formula & symmetry & theory & remark & energy relative to the composition-weighted average of ScSCl and ScSeCl in their Pmmn forms [meV atom⁻¹] \\
\hline
Sc₄Se₃SCl₄ & Fmm2 & LC-ωPBE & doubtful: it includes the strain energy of another functional's geometry & 3.844 \\